DFT results

| Crystal | Case | Method | Remark | Result |
|---|---|---|---|---|
| In–Ga–Zn–O glass (14.3 at.% In, 14.3 at.% Ga, 14.3 at.% Zn and 57.1 at.% O) | point defect C_O, arithmetic mean over sites | HSE | this method missed its lab check; a learned potential made the glass; only 2 of 6 sites gave a value | vertical level position in the gap measured from EV, charge change -1 to -2 3.59 eV; EC − Et, vertical transition -1 → -2 -0.98 eV |
| amorphous O₆₀Al₄₀ | oxygen interstitial (Oᵢ), mean over sites | HSE | this method missed its lab check; a learned potential made the glass; only 3 of 6 sites gave a value | vertical level position in the gap measured from EV, charge change -2 to -1 0.37 eV; EC − Et, vertical transition -2 → -1 5.05 eV |
| amorphous O₇₁.₄₃Nb₂₈.₅₇ | niobium-site gallium (Ga(Nb)), mean over sites | HSE | this method missed its lab check; a learned potential made the glass; only 1 of 6 sites gave a value | vertical level position in the gap measured from EV, charge change -4 to -3 1.54 eV; EC − Et, vertical transition -4 → -3 2.70 eV |
| amorphous O₆₆.₆₇Hf₃₃.₃₃ | hafnium-site iridium (Ir(Hf)), mean over sites | HSE | this method missed its lab check; a learned potential made the glass | vertical level position in the gap measured from EV, charge change -2 to -3 5.03 eV; EC − Et, vertical transition -2 → -3 0.57 eV; vertical level position in the gap measured from EV, charge change -3 to -2 2.45 eV; EC − Et, vertical transition -3 → -2 3.17 eV |
| amorphous O₆₀La₂₀Al₂₀ | aluminum-site tungsten (W(Al)), mean over sites | HSE | this method missed its lab check; a learned potential made the glass | vertical level position in the gap measured from EV, charge change +1 to +2 1.53 eV; EC − Et, vertical transition +1 → +2 3.73 eV; vertical level position in the gap measured from EV, charge change +1 to 0 5.10 eV; EC − Et, vertical transition +1 → 0 0.17 eV; vertical level position in the gap measured from EV, charge change 0 to +1 2.15 eV; EC − Et, vertical transition 0 → +1 3.12 eV |
| amorphous O₆₂.₅Al₂₅Si₁₂.₅ | aluminum-site lanthanum (La(Al)), mean over sites | HSE | this method missed its lab check; a learned potential made the glass; HSE06 spreads holes too much in silica; only 1 of 6 sites gave a value | vertical level position in the gap measured from EV, charge change -1 to 0 2.82 eV; EC − Et, vertical transition -1 → 0 2.75 eV |
| amorphous O₆₀Y₄₀ | yttrium-site niobium (Nb(Y)), mean over sites | HSE | this method missed its lab check; a learned potential made the glass | vertical level position in the gap measured from EV, charge change +2 to +1 4.89 eV; EC − Et, vertical transition +2 → +1 0.31 eV; vertical level position in the gap measured from EV, charge change +1 to +2 2.41 eV; EC − Et, vertical transition +1 → +2 2.78 eV; vertical level position in the gap measured from EV, charge change 0 to +1 3.00 eV; EC − Et, vertical transition 0 → +1 2.19 eV |
| amorphous O₆₀In₄₀ | indium-site nickel (Ni(In)), mean over sites | HSE | this method missed its lab check; a learned potential made the glass; often inside a band | vertical level position in the gap measured from EV, charge change 0 to -1 2.53 eV; EC − Et, vertical transition 0 → -1 -0.38 eV |
| amorphous O₆₂.₅Al₂₅Hf₁₂.₅ | oxygen-site iodine (I(O)), mean over sites | HSE | this method missed its lab check; a learned potential made the glass; only 3 of 6 sites gave a value | vertical level position in the gap measured from EV, charge change 0 to +1 3.11 eV; EC − Et, vertical transition 0 → +1 2.68 eV |
| amorphous Sc2O3 | interstitial Cu, mean over sites | HSE | this method missed its lab check; a learned potential made the glass; often inside a band | vertical level position in the gap measured from EV, charge change +2 to +3 -0.36 eV; EC − Et, vertical transition +2 → +3 5.88 eV |
| amorphous Ta2O5 | Te on Ta's site, mean over sites | HSE | this method missed its lab check; a learned potential made the glass | vertical level position in the gap measured from EV, charge change +1 to 0 4.61 eV; EC − Et, vertical transition +1 → 0 0.28 eV; vertical level position in the gap measured from EV, charge change 0 to +1 1.28 eV; EC − Et, vertical transition 0 → +1 3.60 eV; vertical level position in the gap measured from EV, charge change 0 to -1 3.44 eV; EC − Et, vertical transition 0 → -1 1.45 eV |
| amorphous O₆₆.₆₇Zr₃₃.₃₃ | interstitial cobalt atom (Coᵢ), mean over sites | HSE | this method missed its lab check; a learned potential made the glass | vertical level position in the gap measured from EV, charge change +4 to +3 1.56 eV; EC − Et, vertical transition +4 → +3 3.65 eV; vertical level position in the gap measured from EV, charge change +3 to +2 2.66 eV; EC − Et, vertical transition +3 → +2 2.55 eV; vertical level position in the gap measured from EV, charge change +2 to +1 4.51 eV; EC − Et, vertical transition +2 → +1 0.71 eV |